Computed values

r2SCAN meta-GGA predicts that the (210) FeB-type zirconium monosilicide surface (remark: on (210), next to Zr) has a barrier to splitting adsorbed H2 in r2SCAN of 0.64 eV, a barrier to splitting gaseous H2 in r2SCAN of 0.304 eV and a transition-state energy for splitting H2 in r2SCAN of 0.30 eV.